{"compound": "Rh2 S6 Sr1", "space_group": "P-31m, no. 162", "method": "HISS", "volume of the unit cell (Z = 1) [Å³]": 176.9}
{"compound": "Au1 Pd1", "space_group": "Cm, no. 8", "method": "BEEF-vdW", "volume of the unit cell (Z = 8) [Å³]": 274.7, "volume per atom [Å³]": 17.17}